When Mg3CdO4 (Cmmm, orthorhombic) is calculated with PET-OMat-S (machine-learned potential), the frequency of the lowest Γ-point optical mode (negative values denote imaginary frequencies) is 143.9 cm-1, the mean κ_lat (T = 300 K) is 6.275 W/m-K and the Tr(κL)/3 at room temperature with zero isotopic mass variance is 6.396 W/m-K.
When Cl on O's site in In2O(PO4) (P-1) (site 2i at 0.26 0.99 0.04) is calculated with r2SCAN with HSE06 band edges (remark: further charges may be stable), the number of singly occupied orbitals in the +1 charge state is 0.00 and the number of singly occupied orbitals in the 0 charge state is 1.
When Er3Si5 on Si(110), with segregated C is calculated with r2SCAN with HSE06 band edges (remark: this method failed its lab check; 4f levels left out), the electron barrier height is 0.37 eV and the hole barrier height is 0.75 eV.
We ran r2SCAN meta-GGA on La3RuAl (P-1, triclinic) and found that its formation enthalpy is -0.31 eV per atom.
When a ZrOSe(0001) slab (R-3m, rhombohedral) is calculated with r2SCAN+rVV10, the valence band maximum below the vacuum level is 6.38 eV.
We ran r2SCAN+rVV10 on UHSeI (R3m, rhombohedral) and found that its EFG tensor eigenvalue Vzz for I is 3.00 ×10²¹ V/m², its iodine electric field gradient (EFG) asymmetry parameter is 0.00, its I quadrupolar coupling magnitude is 49.9 MHz and its frequency of the uppermost I NQR line is 15.0 MHz.
When Ba3V2Se3S4 (P63, hexagonal) is calculated with r2SCAN+rVV10, the cell volume per atom is 27.2 A^3/atom.
When vanadium on the Ti site in MgTi2O5 (C2/c, monoclinic) (1 out of 12) is calculated with HSE06 hybrid DFT, the computed widest band gap in the vicinity of the Fermi level is 3.194 eV, the computed electronic gap between occupied and empty levels is 3.194 eV, the M_tot per cell is 1 Bohr magnetons and the largest local spin magnetic moment μ_spin is 0.795 Bohr magnetons. Experiment gives undoped MgTi2O5 (pseudobrookite, Cmcm) a band gap of 3.4 eV.
When a Bi vacancy defect in SrBi6O4(PO4)4 (P-1, triclinic) (Wyckoff 2i, x = 0.33, y = 0.13, z = 0.51, growth conditions giving the defect its lowest formation energy) is calculated with r2SCAN with HSE06 band edges (remark: further charges may be stable), the defect formation energy at the valence band maximum (q = +2) is 2.63 eV, the defect formation energy at the valence band maximum (q = +1) is 3.20 eV, the defect formation energy at the valence band maximum (q = 0) is 5.14 eV, the defect formation energy at the valence band maximum (q = -1) is 6.93 eV and the defect formation energy at the valence band maximum (q = -3) is 8.81 eV.
We ran r2SCAN+rVV10 on Mg6As3P (Ia-3, cubic) and found that its formation enthalpy is -0.79 eV per atom.
We ran r2SCAN + spin-orbit coupling on RhSBr (C2/m, monoclinic) and found that its SOC-induced valence-band spin splitting is 0.00 meV, its k-linear spin-splitting coefficient of the valence band is 0.00 eV Å, its SOC-induced conduction-band spin splitting is 0.00 meV and its spin-splitting coefficient αCB is 0.00 eV Å.
When V4O3F9 (P1, triclinic) is calculated with r2SCAN+U, the NV (300 K) is 1.1e+21 cm^-3, the VB1–VB2 splitting in the spin channel of the VBM is 0.02 eV and the E_VBM − E_VBM(opposite spin) is 0.31 eV.
We ran r2SCAN meta-GGA on Nd8V7SiO32 (I222, orthorhombic) (remark: 4f moments left out; the magnetic order is undecided) and found that its largest atomic magnetic moment is 0.18 Bohr magnetons, its saturation magnetic polarisation Js is 0.02 T and its FM stabilisation energy against the most favourable competing order is 0.0 meV per magnetic atom.
When Ba2PdIn4Ga3 (P-4m2, tetragonal) is calculated with r2SCAN meta-GGA, the imaginary part of the interband dielectric function at 3 eV is 12 and the imaginary part of the interband dielectric function at 5 eV is 5.3.
When Li2Te2O5 (P21/c, monoclinic) is calculated with r2SCAN+rVV10, the exfoliation energy (E_exf) is 24.8 meV/Å^2, the energy cost per atom of exfoliating a layer is 39 meV/atom, the IE (monolayer) is 6.05 eV and the electron affinity of an isolated layer is 1.88 eV.
When LaMgCuP2 (P3m1, trigonal) is calculated with r2SCAN meta-GGA, the G is 46.3 GPa, the Young's modulus is 117 GPa, the lateral contraction ratio ν is 0.26, the density is 4.65 g/cm3, the K is 80.2 GPa and the universal anisotropy index A^U is 0.11.